HgGaSbTe (R3m), electrons
functional: r2SCAN+SOC
remark: The undoped crystal's own electrons and holes change the coefficient by 10 μV/K or more up to 10¹⁸ per cm³ at 300 K, up to 10¹⁹ at 600 K and up to 10¹⁹ at 900 K, and the second set's often at heavier doping and lower temperature too. Those values hang on the gap, and on giving electrons and holes the same relaxation time. r2SCAN can close a real gap. HSE06 gives these bands a gap of 0.01 eV
thermoelectric power (TEP) at room temperature with doping of 1e+18 per cubic centimetre: -104 uV/K
thermoelectric power (TEP) at room temperature with doping of 1e+19 per cubic centimetre: -63 uV/K
thermoelectric power (TEP) at room temperature with doping of 1e+20 per cubic centimetre: -55 uV/K

rhombohedral Mg3SnC4O12 (R32), CB electrons
functional: HSE06+SOC
thermoelectric power (TEP) at room temperature with doping of 1e+18 per cubic centimetre: -606 uV/K
thermoelectric power (TEP) at room temperature with doping of 1e+19 per cubic centimetre: -408 uV/K
thermoelectric power (TEP) at room temperature with doping of 1e+20 per cubic centimetre: -218 uV/K
thermoelectric power (TEP) at room temperature with doping of 1e+21 per cubic centimetre: -74 uV/K

CuIn4SbS8 (R3m), electrons
functional: HSE06+SOC
thermoelectric power (TEP) at room temperature with doping of 1e+18 per cubic centimetre: -282 uV/K
thermoelectric power (TEP) at room temperature with doping of 1e+19 per cubic centimetre: -113 uV/K
thermoelectric power (TEP) at room temperature with doping of 1e+20 per cubic centimetre: -29 uV/K

trigonal Bi2Ge2S5 (P-3m1), hole-type charge carriers
functional: HSE06+SOC
thermoelectric power (TEP) at room temperature with doping of 1e+18 per cubic centimetre: 548 uV/K
thermoelectric power (TEP) at room temperature with doping of 1e+19 per cubic centimetre: 352 uV/K
thermoelectric power (TEP) at room temperature with doping of 1e+20 per cubic centimetre: 176 uV/K
thermoelectric power (TEP) at room temperature with doping of 1e+21 per cubic centimetre: 60 uV/K

orthorhombic TiPb3O6 (Cmc2_1), hole-type charge carriers
functional: HSE06+SOC
thermoelectric power (TEP) at room temperature with doping of 1e+18 per cubic centimetre: 630 uV/K
thermoelectric power (TEP) at room temperature with doping of 1e+19 per cubic centimetre: 431 uV/K
thermoelectric power (TEP) at room temperature with doping of 1e+20 per cubic centimetre: 234 uV/K
thermoelectric power (TEP) at room temperature with doping of 1e+21 per cubic centimetre: 58 uV/K

monoclinic Pb2Te3 (C2/c), hole-type charge carriers
functional: r2SCAN+SOC
remark: The undoped crystal's own electrons and holes change the coefficient by 10 μV/K or more up to 10¹⁸ per cm³ at 300 K, up to 10¹⁹ at 600 K and up to 10²⁰ at 900 K, and the second set's often at heavier doping and lower temperature too. Those values hang on the gap, and on giving electrons and holes the same relaxation time. r2SCAN usually makes a gap too narrow. HSE06 gives these bands a gap of 0.42 eV
thermoelectric power (TEP) at room temperature with doping of 1e+18 per cubic centimetre: 495 uV/K
thermoelectric power (TEP) at room temperature with doping of 1e+19 per cubic centimetre: 315 uV/K
thermoelectric power (TEP) at room temperature with doping of 1e+20 per cubic centimetre: 142 uV/K
thermoelectric power (TEP) at room temperature with doping of 1e+21 per cubic centimetre: 40 uV/K

Ca2Bi2Se5 (P-3m1), electrons
functional: r2SCAN+SOC
remark: The undoped crystal's own electrons and holes change the coefficient by 10 μV/K or more up to 10¹⁸ per cm³ at 600 K and up to 10¹⁹ at 900 K, and the second set's often at heavier doping and lower temperature too. Those values hang on the gap, and on giving electrons and holes the same relaxation time. r2SCAN usually makes a gap too narrow. HSE06 gives these bands a gap of 0.72 eV
thermoelectric power (TEP) at room temperature with doping of 1e+18 per cubic centimetre: -338 uV/K
thermoelectric power (TEP) at room temperature with doping of 1e+19 per cubic centimetre: -160 uV/K
thermoelectric power (TEP) at room temperature with doping of 1e+20 per cubic centimetre: -60 uV/K

triclinic Sr2Sc2B4O11 (P-1), CB electrons
functional: r2SCAN+SOC
remark: The electrons are so heavy that they may hop rather than move in bands, which the calculation assumes
thermoelectric power (TEP) at room temperature with doping of 1e+18 per cubic centimetre: -740 uV/K
thermoelectric power (TEP) at room temperature with doping of 1e+19 per cubic centimetre: -541 uV/K
thermoelectric power (TEP) at room temperature with doping of 1e+20 per cubic centimetre: -343 uV/K
thermoelectric power (TEP) at room temperature with doping of 1e+21 per cubic centimetre: -143 uV/K

tetragonal Mg3PN (P4/mbm), CB electrons
functional: HSE06+SOC
thermoelectric power (TEP) at room temperature with doping of 1e+18 per cubic centimetre: -423 uV/K
thermoelectric power (TEP) at room temperature with doping of 1e+19 per cubic centimetre: -233 uV/K
thermoelectric power (TEP) at room temperature with doping of 1e+20 per cubic centimetre: -84 uV/K
thermoelectric power (TEP) at room temperature with doping of 1e+21 per cubic centimetre: -31 uV/K

hexagonal baria (P6_3/mmc), hole-type charge carriers
functional: r2SCAN+SOC
thermoelectric power (TEP) at room temperature with doping of 1e+18 per cubic centimetre: 664 uV/K
thermoelectric power (TEP) at room temperature with doping of 1e+19 per cubic centimetre: 466 uV/K
thermoelectric power (TEP) at room temperature with doping of 1e+20 per cubic centimetre: 273 uV/K
thermoelectric power (TEP) at room temperature with doping of 1e+21 per cubic centimetre: 109 uV/K

trigonal silver cobalticyanide (P-31m), CB electrons
functional: r2SCAN+SOC
thermoelectric power (TEP) at room temperature with doping of 1e+18 per cubic centimetre: -679 uV/K
thermoelectric power (TEP) at room temperature with doping of 1e+19 per cubic centimetre: -481 uV/K
thermoelectric power (TEP) at room temperature with doping of 1e+20 per cubic centimetre: -284 uV/K
thermoelectric power (TEP) at room temperature with doping of 1e+21 per cubic centimetre: -104 uV/K

orthorhombic Cs2P3 (Fmmm), CB electrons
functional: r2SCAN+SOC
remark: The undoped crystal's own electrons and holes change the coefficient by 10 μV/K or more up to 10¹⁸ per cm³ at 900 K, and the second set's often at heavier doping and lower temperature too. Those values hang on the gap, and on giving electrons and holes the same relaxation time. r2SCAN usually makes a gap too narrow. HSE06 gives these bands a gap of 1.37 eV
thermoelectric power (TEP) at room temperature with doping of 1e+18 per cubic centimetre: -485 uV/K
thermoelectric power (TEP) at room temperature with doping of 1e+19 per cubic centimetre: -293 uV/K
thermoelectric power (TEP) at room temperature with doping of 1e+20 per cubic centimetre: -141 uV/K
thermoelectric power (TEP) at room temperature with doping of 1e+21 per cubic centimetre: -42 uV/K

Sr4ZnRe2O12 (R-3m), electrons
functional: r2SCAN+SOC
thermoelectric power (TEP) at room temperature with doping of 1e+18 per cubic centimetre: -734 uV/K
thermoelectric power (TEP) at room temperature with doping of 1e+19 per cubic centimetre: -536 uV/K
thermoelectric power (TEP) at room temperature with doping of 1e+20 per cubic centimetre: -338 uV/K
thermoelectric power (TEP) at room temperature with doping of 1e+21 per cubic centimetre: -145 uV/K

Ag2ZnIn2S5 (Cm), electrons
functional: HSE06+SOC
thermoelectric power (TEP) at room temperature with doping of 1e+18 per cubic centimetre: -271 uV/K
thermoelectric power (TEP) at room temperature with doping of 1e+19 per cubic centimetre: -106 uV/K
thermoelectric power (TEP) at room temperature with doping of 1e+20 per cubic centimetre: -29 uV/K

trigonal calcium tantalum gallium silicate (P321), CB electrons
functional: r2SCAN+SOC
thermoelectric power (TEP) at room temperature with doping of 1e+18 per cubic centimetre: -492 uV/K
thermoelectric power (TEP) at room temperature with doping of 1e+19 per cubic centimetre: -298 uV/K
thermoelectric power (TEP) at room temperature with doping of 1e+20 per cubic centimetre: -134 uV/K
thermoelectric power (TEP) at room temperature with doping of 1e+21 per cubic centimetre: -49 uV/K

Rb4Mg3H10 (Cmce), holes
functional: HSE06+SOC
thermoelectric power (TEP) at room temperature with doping of 1e+18 per cubic centimetre: 618 uV/K
thermoelectric power (TEP) at room temperature with doping of 1e+19 per cubic centimetre: 421 uV/K
thermoelectric power (TEP) at room temperature with doping of 1e+20 per cubic centimetre: 231 uV/K

cubic caesium hexafluorogermanate (Fm-3m), hole-type charge carriers
functional: r2SCAN+SOC
remark: The holes are so heavy that they may hop rather than move in bands, which the calculation assumes
thermoelectric power (TEP) at room temperature with doping of 1e+18 per cubic centimetre: 888 uV/K
thermoelectric power (TEP) at room temperature with doping of 1e+19 per cubic centimetre: 689 uV/K
thermoelectric power (TEP) at room temperature with doping of 1e+20 per cubic centimetre: 490 uV/K
thermoelectric power (TEP) at room temperature with doping of 1e+21 per cubic centimetre: 291 uV/K

ZnBeSe2 (Pna21), holes
functional: HSE06+SOC
thermoelectric power (TEP) at room temperature with doping of 1e+18 per cubic centimetre: 442 uV/K
thermoelectric power (TEP) at room temperature with doping of 1e+19 per cubic centimetre: 255 uV/K
thermoelectric power (TEP) at room temperature with doping of 1e+20 per cubic centimetre: 121 uV/K
thermoelectric power (TEP) at room temperature with doping of 1e+21 per cubic centimetre: 36 uV/K

orthorhombic ZrScCuSe4 (Imma), hole-type charge carriers
functional: HSE06+SOC
thermoelectric power (TEP) at room temperature with doping of 1e+18 per cubic centimetre: 413 uV/K
thermoelectric power (TEP) at room temperature with doping of 1e+19 per cubic centimetre: 227 uV/K
thermoelectric power (TEP) at room temperature with doping of 1e+20 per cubic centimetre: 93 uV/K
thermoelectric power (TEP) at room temperature with doping of 1e+21 per cubic centimetre: 31 uV/K

monoclinic RbH2PO4·H2O (P2_1/c), hole-type charge carriers
functional: r2SCAN+SOC
remark: The holes are so heavy that they may hop rather than move in bands, which the calculation assumes
thermoelectric power (TEP) at room temperature with doping of 1e+18 per cubic centimetre: 794 uV/K
thermoelectric power (TEP) at room temperature with doping of 1e+19 per cubic centimetre: 596 uV/K
thermoelectric power (TEP) at room temperature with doping of 1e+20 per cubic centimetre: 398 uV/K
thermoelectric power (TEP) at room temperature with doping of 1e+21 per cubic centimetre: 201 uV/K

rhombohedral Ga4CdP4S (R3m), hole-type charge carriers
functional: r2SCAN+SOC
thermoelectric power (TEP) at room temperature with doping of 1e+18 per cubic centimetre: 481 uV/K
thermoelectric power (TEP) at room temperature with doping of 1e+19 per cubic centimetre: 290 uV/K
thermoelectric power (TEP) at room temperature with doping of 1e+20 per cubic centimetre: 128 uV/K
thermoelectric power (TEP) at room temperature with doping of 1e+21 per cubic centimetre: 40 uV/K

tetragonal ordered AgGa0.5Al0.5Te2 (I-4), hole-type charge carriers
functional: r2SCAN+SOC
thermoelectric power (TEP) at room temperature with doping of 1e+18 per cubic centimetre: 394 uV/K
thermoelectric power (TEP) at room temperature with doping of 1e+19 per cubic centimetre: 217 uV/K
thermoelectric power (TEP) at room temperature with doping of 1e+20 per cubic centimetre: 104 uV/K
thermoelectric power (TEP) at room temperature with doping of 1e+21 per cubic centimetre: 37 uV/K

hexagonal Ga2CaAs2 (P6_3/mmc), hole-type charge carriers
functional: HSE06+SOC
thermoelectric power (TEP) at room temperature with doping of 1e+18 per cubic centimetre: 275 uV/K
thermoelectric power (TEP) at room temperature with doping of 1e+19 per cubic centimetre: 111 uV/K
thermoelectric power (TEP) at room temperature with doping of 1e+20 per cubic centimetre: 34 uV/K

β-BaHfP2O8, CB electrons
functional: r2SCAN+SOC
thermoelectric power (TEP) at room temperature with doping of 1e+18 per cubic centimetre: -469 uV/K
thermoelectric power (TEP) at room temperature with doping of 1e+19 per cubic centimetre: -275 uV/K
thermoelectric power (TEP) at room temperature with doping of 1e+20 per cubic centimetre: -110 uV/K
thermoelectric power (TEP) at room temperature with doping of 1e+21 per cubic centimetre: -23 uV/K